At the r2SCAN level, K2MgMo2O8·2H2O [P-1] shows an elastic constant C45 of 1.8 GPa, an elastic constant C46 of 0.7 GPa and an elastic constant C56 of 3.9 GPa. According to r2SCAN+rVV10, BaMgGeS4 [Fdd2] has an elastic constant C44 of 15.7 GPa, an elastic constant C55 of 23.3 GPa and an elastic constant C66 of 16.1 GPa. According to r2SCAN, CaAs2O6 [P6_3/mcm] has an elastic constant C11 of 316 GPa, an elastic constant C12 of 133 GPa, an elastic constant C13 of 52.1 GPa, an elastic constant C33 of 176 GPa and an elastic constant C44 of 37.8 GPa. According to r2SCAN, La2AgInS5 [Cmc2_1] has an elastic constant C11 of 136 GPa, an elastic constant C12 of 48.2 GPa, an elastic constant C13 of 51.9 GPa, an elastic constant C22 of 90.6 GPa, an elastic constant C23 of 42.7 GPa and an elastic constant C33 of 99.3 GPa. According to r2SCAN, Fe2GeSi [P4/mmm] has an elastic constant C11 of 443 GPa, an elastic constant C12 of 133 GPa, an elastic constant C13 of 139 GPa, an elastic constant C33 of 417 GPa, an elastic constant C44 of 56.3 GPa and an elastic constant C66 of 60.0 GPa. At the r2SCAN level, Ni3Pt [Pnma] shows an elastic constant C11 of 352 GPa, an elastic constant C12 of 131 GPa, an elastic constant C13 of 170 GPa, an elastic constant C22 of 351 GPa, an elastic constant C23 of 119 GPa and an elastic constant C33 of 353 GPa. According to r2SCAN, La2IrGa [P2_1/m] has an elastic constant C46 of 1.1 GPa. According to r2SCAN, glycine sodium nitrate [Cc] has an elastic constant C11 of 29.3 GPa, an elastic constant C12 of 20.5 GPa, an elastic constant C13 of 16.8 GPa, an elastic constant C22 of 59.5 GPa, an elastic constant C23 of 15.9 GPa and an elastic constant C33 of 27.4 GPa. According to r2SCAN, BaSrZrNbO6 [F-43m] has an elastic constant C11 of 345 GPa, an elastic constant C12 of 90.4 GPa and an elastic constant C44 of 74.2 GPa. According to r2SCAN+rVV10, C12H11BrO4 [P-1] has an elastic constant C24 of 4.6 GPa, an elastic constant C25 of -0.6 GPa, an elastic constant C26 of -3.8 GPa, an elastic constant C34 of 0.9 GPa, an elastic constant C35 of 2.9 GPa and an elastic constant C36 of 1.7 GPa. At the r2SCAN+rVV10 level, ZnIn2Te2Se2 [P1] shows an elastic constant C45 of 0.0 GPa, an elastic constant C46 of 0.0 GPa and an elastic constant C56 of 0.6 GPa. According to r2SCAN, PrVO4 [P21/c] has an elastic constant C46 of -12.0 GPa. At the r2SCAN level, Sc9In3N2 [P-3m1] shows an elastic constant C11 of 178 GPa, an elastic constant C12 of 49.9 GPa, an elastic constant C13 of 44.4 GPa, an elastic constant C33 of 182 GPa, an elastic constant C44 of 47.4 GPa and an elastic constant C14 of -13.4 GPa. According to r2SCAN and PBEsol+U, TlMnAs3S6 [P31c] has an elastic constant C11 of 21.4 GPa, an elastic constant C12 of 10.1 GPa, an elastic constant C13 of 6.2 GPa, an elastic constant C33 of 82.0 GPa, an elastic constant C44 of 12.2 GPa and an elastic constant C15 of 0.5 GPa. According to r2SCAN, Cr3P [Pm-3n] has an elastic constant C11 of 462 GPa, an elastic constant C12 of 103 GPa and an elastic constant C44 of 148 GPa. According to r2SCAN, MnCo5Ga2 [I4/mmm] has an elastic constant C11 of 346 GPa, an elastic constant C12 of 76.4 GPa, an elastic constant C13 of 149 GPa, an elastic constant C33 of 273 GPa, an elastic constant C44 of 129 GPa and an elastic constant C66 of 60.2 GPa. According to r2SCAN, ScNi5Si2 [Immm] has an elastic constant C11 of 217 GPa, an elastic constant C12 of 125 GPa, an elastic constant C13 of 147 GPa, an elastic constant C22 of 341 GPa, an elastic constant C23 of 111 GPa and an elastic constant C33 of 269 GPa. According to r2SCAN, VInSn4 [P4/mcc] has an elastic constant C13 of 31.5 GPa, an elastic constant C33 of 104 GPa, an elastic constant C44 of 17.8 GPa and an elastic constant C66 of 18.4 GPa. At the r2SCAN+rVV10 level, Ca2CuO2Br2 [I4/mmm] shows an elastic constant C11 of 169 GPa, an elastic constant C12 of 60.8 GPa, an elastic constant C13 of 19.1 GPa, an elastic constant C33 of 29.1 GPa, an elastic constant C44 of 20.5 GPa and an elastic constant C66 of 61.2 GPa. At the r2SCAN level, Hf2AgGa3 [Cm] shows an elastic constant C11 of 213 GPa, an elastic constant C12 of 108 GPa, an elastic constant C13 of 55.7 GPa, an elastic constant C22 of 172 GPa, an elastic constant C23 of 130 GPa and an elastic constant C33 of 177 GPa. At the r2SCAN level, BiGeF5 [P1] shows an elastic constant C44 of 14.7 GPa, an elastic constant C55 of 12.0 GPa, an elastic constant C66 of 30.4 GPa, an elastic constant C14 of 4.4 GPa, an elastic constant C15 of 2.5 GPa and an elastic constant C16 of -6.0 GPa. According to r2SCAN+rVV10, diyttrium triselenide [C2/c] has an elastic constant C46 of 10.2 GPa. At the r2SCAN level, TiCrC2 [P6_3/mmc] shows an elastic constant C11 of 472 GPa, an elastic constant C12 of 104 GPa, an elastic constant C13 of 156 GPa, an elastic constant C33 of 573 GPa and an elastic constant C44 of 205 GPa. According to r2SCAN, La6Ir3O [Cmc2_1] has an elastic constant C44 of 12.8 GPa, an elastic constant C55 of 11.1 GPa and an elastic constant C66 of 3.1 GPa.